We ran rev-vdW-DF2 on H₃CdSCl₃ in Pm, no. 6 and found that its unit cell volume is 143.8 Å³, its number of formula units Z is 1 and its volume per atom is 17.98 Å³.
We ran vdW-DF3-opt1 on Be₂CaP₂ in P3̄m1, no. 164 and found that its cell volume is 78.48 Å³ and its number of formula units Z is 1.